Calculated properties

With PBEsol+DMFT, we obtain for RhCu3(100) surface in I4/mmm (5.5 Å film) a linear specific heat coefficient γ of 15.292 mJ/(mol K²). Calculations on Ru2VGa in Fm-3m with DFT-r2SCAN yield a 50 K vibrational entropy of 4.8 J/(mol K), a 100 K vibrational entropy of 27.2 J/(mol K), a 200 K vibrational entropy of 75.6 J/(mol K), a 298 K vibrational entropy of 110.4 J/(mol K), a 600 K vibrational entropy of 177.2 J/(mol K) and a 1000 K vibrational entropy of 227.6 J/(mol K). With DFT-r2SCAN, we obtain for Ca3PCl3 perovskite a frequency of the lowest Γ-point optical mode (negative values denote imaginary frequencies) of 77.10 cm⁻¹, an orientation-averaged linear thermal expansion coefficient αL(300 K) of 12.83 ppm/K, a Grüneisen coefficient at a temperature of 300 K of 1.150, a constant-pressure heat capacity at 300 K of 165.90 J/(mol K) and a S_298.15 of 231.63 J/(mol K). Calculations on NbMnCo2 in Fm-3m with DFT-r2SCAN yield an energy above the hull (EAH) of 0.0 meV atom⁻¹, a cohesive energy (E_coh) of 5.01 eV per atom, a total DOS at the Fermi energy of 0.48 per eV per atom, a bare Sommerfeld coefficient of 4.56 mJ/(mol K²) and a ρ of 8.32 g/cc. With DFT-r2SCAN, we obtain for TiMnAl2 in P4/mmm an energy above the hull (EAH) of 25 meV atom⁻¹, a cohesive energy (E_coh) of 4.15 eV per atom, a total DOS at the Fermi energy of 0.66 per eV per atom, a bare Sommerfeld coefficient of 6.20 mJ/(mol K²) and a ρ of 4.36 g/cc. Calculations on Zr4Ir2Co in R-3m (-2% biaxial strain in the (0001) plane) with PBEsol+DMFT yield a linear specific heat coefficient γ of 20.888 mJ/(mol K²). With PBEsol+DMFT, we obtain for LiNbPt2 in P4/mmm a linear specific heat coefficient γ of 6.424 mJ/(mol K²). With DFT-r2SCAN, we obtain for ScSeS in P21 an energy above the hull (EAH) of 119 meV atom⁻¹, a cohesive energy (E_coh) of 4.82 eV per atom, a total DOS at the Fermi energy of 0.06 per eV per atom, a bare Sommerfeld coefficient of 0.45 mJ/(mol K²) and a ρ of 4.13 g/cc. Calculations on CrCo7 in P-6m2 with DFT-r2SCAN yield an energy above the hull (EAH) of 108 meV atom⁻¹, a cohesive energy (E_coh) of 4.46 eV per atom, a total DOS at the Fermi energy of 0.80 per eV per atom, a bare Sommerfeld coefficient of 15.12 mJ/(mol K²) and a ρ of 8.88 g/cc. With DFT-r2SCAN, we obtain for Ca5Au2In in I4/mcm an energy above the hull (EAH) of 0.0 meV atom⁻¹, a cohesive energy (E_coh) of 3.12 eV per atom, a total DOS at the Fermi energy of 0.54 per eV per atom, a bare Sommerfeld coefficient of 10.16 mJ/(mol K²), a ρ of 5.01 g/cc and a formation enthalpy with spin-orbit coupling of -0.676 eV per atom. With DFT-r2SCAN, we obtain for SnSiP3 in Pnma a 50 K vibrational entropy of 13.5 J/(mol K), a 100 K vibrational entropy of 41.5 J/(mol K), a 200 K vibrational entropy of 94.5 J/(mol K), a 298 K vibrational entropy of 135.0 J/(mol K), a 600 K vibrational entropy of 215.5 J/(mol K) and a 1000 K vibrational entropy of 277.5 J/(mol K). Calculations on Sc4IrAl3 in Pmmm with DFT-r2SCAN yield an energy above the hull (EAH) of 41 meV atom⁻¹, a cohesive energy (E_coh) of 4.90 eV per atom, a total DOS at the Fermi energy of 0.28 per eV per atom, a bare Sommerfeld coefficient of 5.36 mJ/(mol K²), a ρ of 5.10 g/cc and a formation enthalpy with spin-orbit coupling of -0.644 eV per atom. With DFT-PBEsol, we obtain for Sc2RuNi in P4/mmm a frequency of the lowest Γ-point optical mode (negative values denote imaginary frequencies) of 142.8 cm⁻¹, an orientation-averaged linear thermal expansion coefficient αL(300 K) of 9.404 ppm/K, a CTE perpendicular to c at 300 K of 8.427 ppm/K, a c-axis coefficient of thermal expansion (CTE) at 300 K of 11.36 ppm/K, a Grüneisen coefficient at a temperature of 300 K of 1.548 and a constant-pressure heat capacity at 300 K of 95.36 J/(mol K). Calculations on La3HfN4 in Pmn21 with DFT-r2SCAN yield an energy above the hull (EAH) of 77 meV atom⁻¹, a cohesive energy (E_coh) of 6.24 eV per atom, a total DOS at the Fermi energy of 0.20 per eV per atom, a bare Sommerfeld coefficient of 3.84 mJ/(mol K²), a ρ of 6.83 g/cc and a formation enthalpy with spin-orbit coupling of -1.578 eV per atom. Calculations on CuPt-ordered In0.5Ga0.5P with DFT-r2SCAN yield a 50 K vibrational entropy of 6.4 J/(mol K), a 100 K vibrational entropy of 18.8 J/(mol K), a 200 K vibrational entropy of 41.0 J/(mol K), a 298 K vibrational entropy of 57.8 J/(mol K), a 600 K vibrational entropy of 90.6 J/(mol K) and a 1000 K vibrational entropy of 115.6 J/(mol K). Calculations on ZnAl2SiO6 in C2/c with DFT-r2SCAN yield a molar heat capacity at constant volume at 50 K of 25 J/(mol K), a molar heat capacity at constant volume at 100 K of 64 J/(mol K), a molar heat capacity at constant volume at 200 K of 125 J/(mol K), a molar heat capacity at constant volume at 298 K of 164 J/(mol K), a molar heat capacity at constant volume at 600 K of 217 J/(mol K) and a molar heat capacity at constant volume at 1000 K of 236 J/(mol K). With DFT-r2SCAN, we obtain for CsCl-type ZrCu an energy above the hull (EAH) of 46 meV atom⁻¹, a cohesive energy (E_coh) of 4.91 eV per atom, a total DOS at the Fermi energy of 0.52 per eV per atom, a bare Sommerfeld coefficient of 2.46 mJ/(mol K²) and a ρ of 7.40 g/cc. When ZrCu (amorphous, metallic glass) is measured, the density is 7.33 g/cm³. With DFT-r2SCAN, we obtain for In2WO6 in P42/mnm a molar heat capacity at constant volume at 50 K of 27.9 J/(mol K), a molar heat capacity at constant volume at 100 K of 73.8 J/(mol K), a molar heat capacity at constant volume at 200 K of 137.7 J/(mol K), a molar heat capacity at constant volume at 298 K of 172.8 J/(mol K), a molar heat capacity at constant volume at 600 K of 207.9 J/(mol K) and a molar heat capacity at constant volume at 1000 K of 217.8 J/(mol K). With DFT-r2SCAN, we obtain for LaMg8Al4 in I4/mmm an energy above the hull (EAH) of 28 meV atom⁻¹, a cohesive energy (E_coh) of 2.58 eV per atom, a total DOS at the Fermi energy of 0.38 per eV per atom, a bare Sommerfeld coefficient of 11.8 mJ/(mol K²) and a ρ of 2.62 g/cc. With r2SCAN+rVV10, we obtain for tetragonal NH4I a 50 K vibrational entropy of 18.6 J/(mol K), a 100 K vibrational entropy of 43.2 J/(mol K), a 200 K vibrational entropy of 81.0 J/(mol K), a 298 K vibrational entropy of 108.0 J/(mol K), a 600 K vibrational entropy of 162.6 J/(mol K) and a 1000 K vibrational entropy of 213.6 J/(mol K). When NH4I (cubic, Fm-3m) is measured, the standard entropy is 117 J/(mol K) (298 K). With PBEsol+DMFT, we obtain for MgNiP(100) surface in P4/nmm (11.3 Å film) a linear specific heat coefficient γ of 5.547 mJ/(mol K²). With PBEsol+DMFT, we obtain for ZrRuCo4 in F-43m a linear specific heat coefficient γ of 78.30 mJ/(mol K²). With DFT-r2SCAN, we obtain for ZrFe5B2 in Immm an energy above the hull (EAH) of 108 meV atom⁻¹, a cohesive energy (E_coh) of 5.46 eV per atom, a total DOS at the Fermi energy of 0.31 per eV per atom, a bare Sommerfeld coefficient of 5.84 mJ/(mol K²) and a ρ of 7.28 g/cc. With PBEsol+DMFT, we obtain for RuRhPtAl3 in Amm2 a linear specific heat coefficient γ of 3.090 mJ/(mol K²).